Compound & Space group & Method & Orbital moment of the most magnetic element [μB] \\
\hline
tetragonal intermetallic Rh₂CoSn & I4/mmm & LDA & 0.117 \\